Simulation summary

SevenNet-l3i5 (machine-learned potential) run on PdCoOS (R3m) finished: unit cell volume (hexagonal axes, Z = 3) = 158.9 Å³
DFT (r2SCAN) run on BaMgAl3 (I-4m2) finished: unit cell volume (Z = 2) = 252.1 Å³, volume per atom = 25.21 Å³
DFT-PBEsol run on LaFePS (P4/nmm) finished: unit cell volume = 141.6 Å³, number of formula units Z = 2
r²SCAN+rVV10 run on BiIrSe (P213) finished: unit cell volume (12 atoms) = 252.4 Å³
DFT (r2SCAN) run on Y7Sn3C2 (I4/mmm) finished: unit cell volume = 599.8 Å³, number of formula units Z = 2
DFT (r2SCAN) run on MgInSnPb (P4mm) finished: unit cell volume (Z = 1) = 105.8 Å³
optB86b-vdW run on LaSbS2Br2 (P21/c) finished: unit cell volume = 1334 Å³, number of formula units Z = 8
DFT (r2SCAN) run on LiN3 (C2/m) finished: unit cell volume = 84.32 Å³, number of atoms in the cell = 8
PET-OMAD-S (machine-learned potential) run on PtTi (P213) finished: unit cell volume (8 atoms) = 124.8 Å³
rev-vdW-DF2 run on Sc2PbS (R3m) finished: unit cell volume (hexagonal axes, 12 atoms) = 253.4 Å³
hybrid DFT (HSE06) run on L10 InMg finished: unit cell volume = 46.07 Å³, number of formula units Z = 1, volume per atom = 23.04 Å³
DFT (r2SCAN) run on BeMg3Te4 (P-43m) finished: unit cell volume = 246.0 Å³, number of formula units Z = 1, volume per atom = 30.75 Å³
SevenNet-l3i5 (machine-learned potential) run on YMoPb (P4/nmm) (remark: doubtful: it relaxed to a cell whose proportions differ from the given one's by over 8%) finished: unit cell volume = 145.3 Å³, number of formula units Z = 2, volume per atom = 24.21 Å³
MACE-MPA-0 (machine-learned potential) run on Ti2W (Cmcm) finished: unit cell volume (Z = 4) = 194.1 Å³
PET-OMAD-S (machine-learned potential) run on SrAgI5Br (P1) finished: unit cell volume = 321.8 Å³, number of formula units Z = 1
DFT-PBEsol run on SnGe2SiO8 (Immm) finished: unit cell volume = 233.8 Å³, number of formula units Z = 2
DFT (r2SCAN) run on NiPdTe (Pnma) finished: unit cell volume (12 atoms) = 199.6 Å³, volume per atom = 16.63 Å³
DFT (r2SCAN) run on MoFeGa4 (F222) finished: unit cell volume = 350.4 Å³, number of formula units Z = 4
DFT-PBEsol run on BaCuAg (Amm2) finished: unit cell volume (Z = 2) = 156.0 Å³
DFT (LDA) run on TiNbAl2 (P4/mmm) finished: unit cell volume = 62.34 Å³, number of atoms in the cell = 4
DFT (r2SCAN) run on MoSTe (F-43m) finished: unit cell volume (Z = 16) = 1092 Å³
DFT-PBEsol run on HgAl4As4Se (R3m) finished: unit cell volume (hexagonal axes, Z = 3) = 714.1 Å³, volume per atom = 23.80 Å³
r²SCAN+U run on Sr2FeRhO6 (I4/mmm) finished: unit cell volume = 483.2 Å³, number of formula units Z = 4, volume per atom = 12.08 Å³
DFT (r2SCAN) run on Mo3IrAgAl3 (P3m1) finished: unit cell volume = 131.3 Å³, number of atoms in the cell = 8
PET-OMat-S (machine-learned potential) run on Pt2Cu (Cmcm) finished: unit cell volume (12 atoms) = 173.7 Å³
DFT-PBE run on Pb2ScTaS6 (C2/m) finished: unit cell volume (20 atoms) = 463.1 Å³
MACE-MPA-0+D3(BJ) (machine-learned potential) run on 1T-SnSe2 (P-3m1) finished: unit cell volume = 77.29 Å³, number of atoms in the cell = 3, volume per atom = 25.76 Å³
DFT-PBEsol run on Pb2SnS3 (I4/mmm) finished: unit cell volume (Z = 2) = 300.1 Å³, volume per atom = 25.01 Å³
DFT-PBE run on HfTaC2 (P4/mmm) finished: unit cell volume (4 atoms) = 47.23 Å³
SevenNet-0 (machine-learned potential) run on Na2AcScSe4 (P2/m) finished: unit cell volume (8 atoms) = 220.2 Å³, volume per atom = 27.52 Å³
DFT (r2SCAN) run on Nb2NiS4 (P-1) finished: unit cell volume = 115.5 Å³, number of formula units Z = 1
PET-OMAD-S (machine-learned potential) run on Cu3SbSe4 (I-42m) finished: unit cell volume = 353.9 Å³, number of formula units Z = 2